Calculated properties

Formula, Space group, Theory, Result
Sr2Mg2Zn, "Immm, No. 71", DFT-r2SCAN, width of the hyperbolic range of photon energy 0.00 eV; chroma C* 1; lightness L* 84; redness a* 0.00; yellowness b* -1; least plasma energy over polarisations 3.08 eV
CaIn2Sn2, "Cmmm, No. 65", DFT-r2SCAN, width of the hyperbolic range of photon energy 0.00 eV; chroma C* 1; lightness L* 93; redness a* -1; yellowness b* 1; least plasma energy over polarisations 5.05 eV
Li2Tl2In, I4/mmm, DFT-r2SCAN, width of the hyperbolic range of photon energy 0.00 eV; chroma C* 3; lightness L* 91; redness a* -2; yellowness b* -2; least plasma energy over polarisations 6.35 eV
Ti2Ag2In, I4/mmm, DFT-r2SCAN, width of the hyperbolic range of photon energy 0.00 eV; chroma C* 2; lightness L* 76; redness a* -2; yellowness b* -2; least plasma energy over polarisations 2.41 eV
SnTaS2, "P63/mmc, No. 194", DFT-r2SCAN, width of the hyperbolic range of photon energy 0.63 eV; chroma C* 9; lightness L* 70; redness a* 7; yellowness b* 6; share of sunlight that a flat surface absorbs 49 %
RbCo2As2, "I4/mmm, No. 139", DFT-r2SCAN, width of the hyperbolic range of photon energy 0.05 eV; chroma C* 12; lightness L* 68; redness a* 12; yellowness b* 2; least plasma energy over polarisations 1.37 eV
SrCd2Al2, "I4/mmm, No. 139", r²SCAN+rVV10, width of the hyperbolic range of photon energy 0.00 eV; chroma C* 8; lightness L* 80; redness a* 8; yellowness b* 0.00; least plasma energy over polarisations 5.04 eV
Ti2RuC, "I4mm, No. 107", DFT-r2SCAN, width of the hyperbolic range of photon energy 0.00 eV; chroma C* 1; lightness L* 81; redness a* 1; yellowness b* -1; share of sunlight that a flat surface absorbs 43 %
Sn2Sb12P7, "P-3, No. 147", DFT-r2SCAN, width of the hyperbolic range of photon energy 0.00 eV; chroma C* 0.00; lightness L* 84; redness a* 0.00; yellowness b* 0.00; least plasma energy over polarisations 2.75 eV
Mg2Pt2Sn, "P-3m1, No. 164", DFT-r2SCAN, width of the hyperbolic range of photon energy 0.17 eV; chroma C* 8; lightness L* 77; redness a* 6; yellowness b* 5; least plasma energy over polarisations 4.40 eV
Li2PdAl, "F-43m, No. 216", DFT-r2SCAN, width of the hyperbolic range of photon energy 0.00 eV; chroma C* 11; lightness L* 93; redness a* -3; yellowness b* 11; least plasma energy over polarisations 7.63 eV
SrPd4B, Pnma, DFT-r2SCAN, width of the hyperbolic range of photon energy 0.00 eV; chroma C* 4; lightness L* 78; redness a* 1; yellowness b* 4; least plasma energy over polarisations 2.44 eV
CaNiZn2, "Cmcm, No. 63", DFT-r2SCAN, width of the hyperbolic range of photon energy 0.00 eV; chroma C* 4; lightness L* 82; redness a* 1; yellowness b* 4; least plasma energy over polarisations 3.05 eV
BaPtGe, "P213, No. 198", DFT-r2SCAN, width of the hyperbolic range of photon energy 0.00 eV; chroma C* 2; lightness L* 72; redness a* 0.00; yellowness b* -2; least plasma energy over polarisations 2.42 eV
Dy2Sc3S6, "P-31c, No. 163", DFT-r2SCAN, width of the hyperbolic range of photon energy 0.00 eV; chroma C* 12; lightness L* 42; redness a* 12; yellowness b* 1; least plasma energy over polarisations 2.35 eV
PdNb2S6, "C2/m, No. 12", r²SCAN+rVV10, width of the hyperbolic range of photon energy 0.26 eV; chroma C* 0.00; lightness L* 66; redness a* 0.00; yellowness b* 0.00; least plasma energy over polarisations 0.24 eV